Calculated properties

Calculations on MgSnHfO4 (Imma) with HSE06 yield a theoretical band-gap energy of 2.39 eV.
With HSE06, we obtain for Al2Te3 (R3) a theoretical lowest direct bandgap of 1.43 eV, a theoretical electronic band gap E_g with SOC included of 1.12 eV and a theoretical SOC-corrected minimum direct gap of 1.16 eV. In the lab, Al2Te3 (phase not stated) shows a band gap of 2.5 eV. In the lab, Al2Te3 (wurtzite, P63mc) shows an optical gap of 2.2 eV (300 K).
Calculations on GdLiS2 (R-3m) with r2SCAN yield a magnetic moment of 1.75 μ_B/atom.
Calculations on Ca4Cl5F3 (Pm) with HSE06+BSE yield a binding energy E_bind of the lowest momentum-direct exciton of 0.865 eV, a spectral position of the lowest-energy bright exciton of 5.686 eV and a RI at 589 nm (incl. excitons) of 1.815.